{"compound": "Sr2Ga2S5", "space_group": "Pbca", "system": "wavelength: 213, thickness: 2000, diameter: 80, bias: 5, gap: HSE06, bands: semilocal", "method": "a photodiode's simulation (drift-diffusion, with HSE06's gap and AMSET on r2SCAN's bands)", "photodiode bandwidth [GHz]": 0.67, "quantum efficiency at 213 nm [%]": 100, "bandwidth-efficiency product [GHz]": 0.67, "saturation current density [A/cm²]": 54.4}
{"compound": "Sn3O4", "space_group": "P21/c, no. 14", "method": "a photodiode's simulation (drift-diffusion, with HSE06's gap and AMSET on r2SCAN's bands)", "photodiode bandwidth [GHz]": 2.84, "bandwidth-efficiency product [GHz]": 2.84, "saturation current density [A/cm²]": 151.9, "quantum efficiency at 355 nm [%]": 100}